Simulation summary

## orthorhombic BaSrZr2O6 in Pmm2, No. 25
DFT-LDA results
theoretical band gap: 3.2 eV

## SiS2 in P42/nmc
rev-vdW-DF2 results
lowest optical phonon at the zone centre (negative if imaginary): 47.24 cm⁻¹
mean lattice thermal conductivity at 300 K: 38.30 W/(m K)
lattice thermal conductivity across the c axis at 300 K: 56.79 W/(m K)
lattice thermal conductivity along the c axis at 300 K: 1.332 W/(m K)
mean lattice thermal conductivity at 300 K with a single isotope of each element: 39.61 W/(m K)

## monoclinic Ta3CuAl2 in Pm, No. 6
DFT (PBEsol) results
lowest optical phonon at the zone centre (negative if imaginary): 47.49 cm⁻¹

## rhombohedral SrZnC2O6 in R-3, No. 148
MACE-MPA-0 (machine-learned potential) results
bulk modulus: 83 GPa

## MnNi5Sn2N2 in I4/mmm
DFT (PBEsol) results
Poisson's ratio (Hill average): 0.354
longitudinal speed of sound in a polycrystal: 5.585 km/s
transverse speed of sound in a polycrystal: 2.656 km/s
elastic Debye temperature: 394.2 K

## MgAu2 in C2/m
r2SCAN meta-GGA results
mean interband ε2 from 800 to 2500 nm: 34

## cotunnite-type calcium dihydride in Pnma, No. 62, copper in an interstitial position
r2SCAN with HSE06 band edges results
unpaired electrons (charge +3): 0.00
unpaired electrons (charge +2): 1
unpaired electrons (charge +1): 0.00
unpaired electrons (charge -1): 0.00

## orthorhombic Zr3RhSe in Cmcm, No. 63
r2SCAN meta-GGA results
permittivity at 633 nm (ε1): -0.83
permittivity at 633 nm (ε2): 18

## trigonal WMo3Se4S4 in P3m1, No. 156, temp. 600 K
r2SCAN+rVV10 results
frequency below which heat is carried (50%): 90 cm-1
frequency below which heat is carried (90%): 156 cm-1

## orthorhombic Cr3Co13 in Amm2, No. 38
r2SCAN meta-GGA results
magnetisation: 1.26 T
spin polarisation at Fermi level: -66 %

## tetragonal Cs4VCl6 in P4/mnc, No. 128
r2SCAN+U+rVV10 results
other spins edge below the valence band top: 2.25 eV
other spins edge above the conduction band bottom: 0.13 eV

## Sc2BiS in R3m
r2SCAN meta-GGA results
plasma frequency: 3.45 eV
rms Fermi velocity: 3.70 ×10⁵ m/s
resistivity times mean free path: 15.8 ×10⁻¹⁶ Ω m²
lowest plasma frequency: 2.40 eV
highest plasma frequency: 3.87 eV
resistivity times mean free path along best axis: 12.7 ×10⁻¹⁶ Ω m²